Simulation summary

PET-OMat-S (machine-learned potential) gives Sc4Ni3In [R-3m] a conventional cell volume (hexagonal axes, Z = 3) of 420.5 Å³.
HSE06 hybrid DFT predicts that MgLaAuGe2 [I-4m2] has a conventional cell volume (Z = 2) of 211.4 Å³ and a volume per atom of 21.14 Å³.
r²SCAN+rVV10 predicts that TiRu [P4/nmm] has a cell volume V (4 atoms) of 59.28 Å³.
r²SCAN+rVV10 predicts that TmBi [Fm-3m] has a unit-cell volume of 237.8 Å³ and a number of formula units Z of 4.